DFT results

Task: estimate the PBEsol+SOC result for Sb substituting for Se in Sr5Se4Te (space group I4/m) (1 in 16) (remark: doubtful: the moment doesn't fit the electron count, so bands are partly filled on this k-mesh).
Answer: total magnetic moment per cell 0.724 Bohr magnetons, maximum spin magnetic moment on a single atom 0.163 Bohr magnetons and largest orbital moment magnitude on any atom 0.073 Bohr magnetons

Task: estimate the hybrid DFT (HSE06) result for the Sn_As defect (site 4 of 6) in trigonal InAl4BAs6 (space group No. 156) (1 in 24) (remark: doubtful).
Answer: total magnetic moment per cell 0.000 Bohr magnetons and maximum spin magnetic moment on a single atom 0.001 Bohr magnetons

Q: What does BEEF-vdW give for the neutral V_F defect in rhombohedral KTe3O6F (space group No. 148) (44-atom cell)?
A: The total magnetic moment per cell is 0.999 Bohr magnetons and the maximum spin magnetic moment on a single atom is 0.083 Bohr magnetons.

Task: estimate the DFT (LDA) result for the neutral I_Te defect in tetragonal K2TeBr4I2 (space group No. 87) (36-atom cell).
Answer: total magnetic moment per cell 0.994 Bohr magnetons and maximum spin magnetic moment on a single atom 0.321 Bohr magnetons

Q: What does BEEF-vdW give for the Pb_Al defect in α-sodium hexafluoroaluminate (1 in 4)?
A: The total magnetic moment per cell is 1.003 Bohr magnetons and the maximum spin magnetic moment on a single atom is 0.339 Bohr magnetons.

Task: estimate the BEEF-vdW result for the Te_Br defect (site 2 of 2) in monoclinic CaH2PbO2Br2 (space group No. 8) (1 in 8).
Answer: total magnetic moment per cell 0.999 Bohr magnetons and maximum spin magnetic moment on a single atom 0.400 Bohr magnetons

Q: What does DFT-PBEsol give for the neutral V_Y defect in YLF (YLF) (24-atom cell)?
A: The total magnetic moment per cell is 3 Bohr magnetons and the maximum spin magnetic moment on a single atom is 0.474 Bohr magnetons.

Task: estimate the DFT-PBEsol result for the N_S defect (site 3 of 4) in triclinic LiMoS2 (space group No. 2) (1 in 24).
Answer: total magnetic moment per cell 1 Bohr magnetons and maximum spin magnetic moment on a single atom 0.461 Bohr magnetons

Q: What does DFT-PBEsol give for Sb substituting for Hg in Ag2HgSiS4 (space group I-42m) (1 in 4) (remark: doubtful)?
A: The total magnetic moment per cell is 0.490 Bohr magnetons and the maximum spin magnetic moment on a single atom is 0.143 Bohr magnetons.

Q: What does DFT-PBEsol give for the neutral Vac_O defect (next to 1 V) in rhombohedral Y6VO12 (space group No. 148) (38-atom cell) (remark: doubtful)?
A: The total magnetic moment per cell is 0.000 Bohr magnetons.

Q: What does DFT (LDA) give for Cd substituting for Cu in CuAlSe2 (space group P42/m) (1 in 8)?
A: The total magnetic moment per cell is 1 Bohr magnetons and the maximum spin magnetic moment on a single atom is 0.546 Bohr magnetons.

Q: What does DFT-PBEsol give for the K_Sr defect in monoclinic Sr2CaMoO6 (space group No. 14) (1 in 8)?
A: The total magnetic moment per cell is 1 Bohr magnetons and the maximum spin magnetic moment on a single atom is 0.121 Bohr magnetons.

Task: estimate the AM05 result for the Lu_Zr defect (site 1 of 2) in monoclinic Ba2Zr3O8 (space group No. 12) (1 in 6).
Answer: total magnetic moment per cell 0.998 Bohr magnetons and maximum spin magnetic moment on a single atom 0.112 Bohr magnetons

Task: estimate the DFT (r2SCAN) result for the neutral Y_i defect in cubic barium yttrium oxide (BaY2O4) (space group No. 227) (28-atom cell) (remark: doubtful).
Answer: total magnetic moment per cell 0.967 Bohr magnetons

Q: What does WC give for a neutral Cl vacancy in LiCl (space group P63/mmc) (48-atom cell)?
A: The total magnetic moment per cell is 1 Bohr magnetons and the maximum spin magnetic moment on a single atom is 0.015 Bohr magnetons.